First-principles data

With DFT-r2SCAN, we obtain for monoclinic V2O3(SeO4)2 (C2/c) (for T = 300 K) a median mean free path of heat-carrying phonons of 24 nm, a median group velocity of heat-carrying phonons of 2.5 km/s and a median τ of heat-carrying phonons of 8.0 ps.
With r2SCAN with HSE06 band edges, we obtain for Mg on Tb's site in Tb3CuSnS7 (P63) (remark: further charges may be stable; 4f levels left out) an acceptor ionization energy (0/−1) of 0.66 eV and a charge-state transition level (0/−1) under the CBM of 1.90 eV.
Calculations on tetragonal B2NP (I-42d) (under an applied pressure of 6 GPa) with LAK yield a calculated smallest valence-to-conduction band gap at the same k-point of 3.104 eV.
Calculations on orthorhombic ordered In0.5Al0.5P0.75Sb0.25 (Amm2) with DFT-r2SCAN yield a frequency of the lowest Γ-point optical mode (negative values denote imaginary frequencies) of 54.63 cm⁻¹, a directionally averaged lattice thermal conductivity κL at 300 K of 20.32 W m⁻¹ K⁻¹ and a Tr(κL)/3 at 300 K with zero isotopic mass variance of 20.46 W m⁻¹ K⁻¹.